DFT results

1. ZnCdTe2 in #156: GGA-PBEsol cell volume 124.3 Å³, number of formula units Z 1, volume per atom 31.07 Å³
2. ordered Sn0.2Ge0.8Te in #139: GGA-PBE unit cell volume (20 atoms) 569.0 Å³